First-principles data

GaNi2Hf2 (space group P4/mbm) was studied in r2SCAN, where its interband ε2 (0.5 eV) equals 46, its interband ε2 (0.75 eV) equals 39, its interband ε2 (1 eV) equals 31, its interband ε2 (1.25 eV) equals 33, its interband ε2 (1.5 eV) equals 32 and its interband ε2 (2 eV) equals 19.